Simulation summary

At the r2SCAN+rVV10 level, C4H7ClN2Na2O4S (Imma, no. 74) shows a stiffness coefficient c44 of 18.8 GPa, a stiffness coefficient c55 of 9.4 GPa and a stiffness coefficient c66 of 4.1 GPa.
At the MACE-MPA-0+D3(BJ) (machine-learned potential) level, BeNaAgSiSe4 (I-4) (-2.4% uniaxial strain along [110]) shows a volume of 22 A^3/atom.
According to DFT-r2SCAN, AgPO3 (Pnma) has an Ag 4d orbital occupancy per atom of 9.9, a band center ε_4d − E_VBM of occupied Ag states of -1.85 eV, a P 3p orbital occupancy per atom of 1.1, a band center ε_3p − E_VBM of occupied P states of -6.75 eV, an O 2p orbital occupancy per atom of 4.9 and a band center ε_2p − E_VBM of occupied O states of -4.36 eV.
At the SevenNet-l3i5 (machine-learned potential) level, MgZnGeSe4 (I-4, no. 82) shows a formation enthalpy of -0.7 eV per atom.
At the r2SCAN with the coupling to phonons level, Zr4CuGe (I422, no. 97) shows a r2SCAN electronic specific heat coefficient γ, including any spin-orbit correction of 33.60 mJ/(mol K²).
According to DFT-r2SCAN, Cu5AgAu2 (Pbam, no. 55) has a C_abs/V of a small sphere in water (400–700 nm) of 29 μm²/μm³ and a C_abs/V of a small sphere in water (700–1350 nm) of 1.2 μm²/μm³.
According to r2SCAN+rVV10, UOSeBr (R3m, no. 160) has a formation enthalpy of -2.1 eV per atom.
According to r2SCAN shifted to the HSE06 gap + spin-orbit coupling, Ba2BiI (R-3m) has a long-wavelength index of refraction of 2.66, a clamped-ion dielectric permittivity ε(∞) of 7.06, a n(589 nm) of 2.76, a long-wavelength Δn of 0.034, an optical anisotropy Δn (589 nm) of 0.251 and an optical absorption edge at 1 μm⁻¹ (direct transitions only) of 1.14 eV.
According to DFT-r2SCAN, La2Ge (P-62m, no. 189) has a DOS at the Fermi level of 0.70 per eV per atom.
According to PET-OMAD, harmonic, on a structure that the potential relaxed and DFT didn't, B1 rubidium bromide has a ν_TO(Γ) of 83.9 cm-1. Experimentally, it has a zone-centre TO phonon of 2.64 THz (NaCl type, infrared absorption).
According to DFT-r2SCAN, LaCuGa11 (C2/m, no. 12) has a mean La Bader volume of 23.6 Å3, a mean Cu Bader volume of 14.0 Å3 and a mean Ga Bader volume of 18.1 Å3.
At the DFT-r2SCAN level, KV3O8 (P21/m) shows a bulk elastic modulus of 29 GPa.
According to PBEsol+SOC, Ba2MoZnN (P4/mmm) has a magnetic moment per atom of 0.3 μB per atom.
According to DFT-r2SCAN, Mg2Al7O (R-3m, no. 166) has a formation enthalpy of -0.5 eV per atom.
At the SevenNet-l3i5 (machine-learned potential) level, HfTi3CrN4 (Cm) shows a G_H of 105.7 GPa, an E_Hill of 272.1 GPa, a highest Gamma-point phonon wavenumber of the calculated cell of 623.0 cm-1, a ΔH_mix relative to Ti4CrN4 (I4/m) and Hf4CrN4 (I4/m) of 18.12 meV per atom, a ν_H of 0.287 and a polycrystalline longitudinal sound velocity of 6.947 km s⁻¹.
At the DFT-r2SCAN level, ZrSe2 (zirconium diselenide) (P21/m, no. 11) (for T = 300 K) shows a median mean free path Λ of thermal energy carriers of 32 nm, a median heat-carrier speed of 2.3 km s⁻¹ and a thermal-conductivity-weighted median phonon lifetime of 13 ps.